DFT results

NaYIn₂Br₆ (space group #146), under +5.4% shear between [0001] and [112̄0] by LDA -> calculated smallest direct gap 3.247 eV